Crystal & Symmetry & System & Functional & Remark & Magnetic moment per atom [Bohr magnetons per atom] \\
\hline
Tl2CrNp2S6 & C2/m & - & r²SCAN+rVV10 & - & 0.91 \\
Mg5Ni3O8 & R-3m & spins parallel & PBEsol+SOC & - & 0.37 \\
ScCrN2 & R-3m & - & r²SCAN & - & 0.00 \\
VFeCoPd & Pmmm & - & PBEsol+SOC & doubtful & 0.46 \\
MnCoZn4 & P4/mmm & - & HSE06 & doubtful: the run may have ended in a false, metastable or unconverged electronic or spin state & 0.97 \\
LiTlCdSe3 & Cm & - & r²SCAN+rVV10 & - & 0.00 \\
HfV2Ni9 & P4/mmm & - & r²SCAN & - & 0.00 \\
Ag3ScCl6 & R-3 & - & r²SCAN & - & 0.00 \\